DFT results

We ran r2SCAN meta-GGA on GaGeSbO6 (P42nm) and found that its magnetic moment is 0.00 μB/formula unit.

We ran r2SCAN meta-GGA on ThOsSi3 (I4mm) and found that its magnetic moment is 0.00 μB/formula unit.

We ran r2SCANh on Mg1 N2 Zn2 (P-3m1, #164) and found that its magnetic moment is 0.00 μB/formula unit.

When VWN2Se2 (P4/mmm) is calculated with r2SCAN+rVV10 (remark: another spin order may be lower), the magnetic moment is 1.77 μB/formula unit.

We ran WC on O6 Ru1 Sn1 Sr2 (C2/m, #12) (remark: another spin order may be lower) and found that its magnetic moment is 2.0 μB/formula unit.

When Sc2BiTe (P63/mmc) is calculated with r2SCAN+rVV10, the magnetic moment is 0.00 μB/formula unit.

We ran GGA-PBE on Bi1 Fe2 La1 O6 (P4/mmm, #123) (remark: another spin order may be lower) and found that its magnetic moment is 5.70 μB/formula unit.

When HgCd2SiO5 (P4/nmm) is calculated with r2SCAN meta-GGA, the magnetic moment is 0.00 μB/formula unit.

When Eu2 P3 Zn2 (C2/m, #12) is calculated with r2SCAN meta-GGA, the magnetic moment is 13.97 μB/formula unit.

We ran r2SCAN meta-GGA on half-Heusler ScNiBi (F-43m) and found that its magnetic moment is 0.00 μB/formula unit.

When Co3 Mn4 Ni1 (Im-3m, #229) is calculated with HISS, the magnetic moment is 22.02 μB/formula unit.

When Li4CuFeO4 (P2/m) is calculated with GGA-PBE (remark: another spin order may be lower), the magnetic moment is 3.0 μB/formula unit.